Computed values

At the r2SCAN level, Ga₃PdBa₄ (Pmm2) shows an electron spin polarisation at εF of 11 %.
At the r2SCAN+U level, V₂Yb₂O₇ pyrochlore shows an electron spin polarisation at εF of -100 %.